## Ba3P14 [P2_1/c]
r2SCAN results
volume of the unit cell (34 atoms): 881.6 Å³
volume per atom: 25.93 Å³

## Cs2Cd3Te4 [Ibam]
AM05 results
cell volume: 1401 Å³
number of atoms in the cell: 36
volume per atom: 38.92 Å³

## sperrylite (platinum diarsenide)
r2SCAN results
volume of the conventional unit cell (Z = 4): 217.0 Å³

## antiperovskite Sc3InN
AM05+U results
cell volume V: 86.49 Å³
number of atoms in the cell: 5

## Ba2Mn3As3F [P4/nmm]
r2SCAN+rVV10 results
volume of the conventional unit cell: 802.4 Å³
number of atoms in the cell: 36

## Bi2O2Te [Fmmm]
rMS-RPBEl results
unit cell volume (20 atoms): 410.7 Å³

## TlMgRhI6 [P312]
r2SCAN+D3(BJ)-ATM+SOC results
unit cell volume: 336.7 Å³
number of formula units Z: 1

## RuTaO4 [I4_1md]
r2SCAN results
cell volume V (Z = 4): 269.3 Å³

## lanthanum(III) molybdate (La2Mo3O12) [C2/c]
r2SCAN+U results
unit-cell volume: 1034 Å³
number of atoms in the cell: 68
volume per atom: 15.20 Å³

## RuPt2AuAl2 [P-4m2]
HSE06 results
unit cell volume (6 atoms): 104.6 Å³

## CaNbO3 [R-3c]
r2SCAN results
unit-cell volume (hexagonal axes): 371.7 Å³
number of atoms in the cell: 30

## Cu2CoIrS4 [Pm]
r2SCAN+rVV10 results
unit cell volume: 136.0 Å³
number of formula units Z: 1
volume per atom: 17.01 Å³

## MgFeO2 [Pmmm]
LDA results
unit cell volume (4 atoms): 36.36 Å³
volume per atom: 9.090 Å³

## molybdenum oxytrifluoride (MoOF3) [I4mm]
r2SCAN+D4 results
unit cell volume: 127.7 Å³
number of formula units Z: 2

## RbAg3Se2 [P-3m1]
PBEsol results
cell volume V (6 atoms): 178.9 Å³

## Ge3TeS2 [Pnma]
r2SCAN results
cell volume V (Z = 4): 606.7 Å³
volume per atom: 25.28 Å³

## Ca3Cu2Al7 [R-3m]
r2SCAN results
unit cell volume (hexagonal axes, Z = 3): 685.8 Å³

## LaMnAl6 [P4/mmm]
HSE06 results
remark: doubtful
unit cell volume: 159.0 Å³
number of atoms in the cell: 8

## BaAl2NbO6 [I-42m]
PBEsol results
unit cell volume: 210.3 Å³
number of atoms in the cell: 20

## GaAlB [P-3m1]
r2SCAN results
conventional cell volume: 76.08 Å³
number of formula units Z: 2

## Ti2Sn2Te3SSe4 [P1]
PBEsol results
unit-cell volume: 361.9 Å³
number of formula units Z: 1

## Hf4FeZn [P4/mmm]
MACE-MPA-0 (machine-learned potential) results
unit cell volume (6 atoms): 111.0 Å³

## Cu2MgCl4 [Aem2]
GFN1-xTB (tight binding) results
volume of the conventional unit cell (28 atoms): 646.4 Å³
volume per atom: 23.08 Å³

## W3C2 [P6_3/mmc]
r2SCAN results
unit-cell volume (10 atoms): 116.8 Å³